[r²SCAN+SOC] Pt₅ZrSb [P4/mmm, No. 123]: unit cell volume (Z = 1) = 123.8 Å³